Computed values

Calculations on amorphous nickel-tantalum-zirconium-phosphorus (51 at.% Ni, 24 at.% Ta, 14 at.% Zr and 11 at.% P) with DFT-r2SCAN (remark: a learned potential made the glass) yield a DOS at the Fermi level of 0.69 per eV per atom and a Sommerfeld constant from the bare density of states of 1.9 ×10⁻⁴ k_B/K per atom.